| compound | space group | theory | result |
|---|---|---|---|
| IrSbS | Pmn21 | PET-MAD-S 1.6 (machine-learned potential) | unit cell volume (Z = 2) 117.0 Å³ |
| body-centered cubic Ag | - | PBE | conventional cell volume (2 atoms) 35.97 Å³; volume per atom 17.99 Å³ |
| Ca(SH)I | P63mc | r²SCAN+rVV10 | unit cell volume 215.6 Å³; number of atoms in the cell 8; volume per atom 26.95 Å³ |
| Y-Ag-Al compound Y3Ag4Al2 | C2/m | r2SCAN | conventional cell volume 391.9 Å³; number of atoms in the cell 18; volume per atom 21.77 Å³ |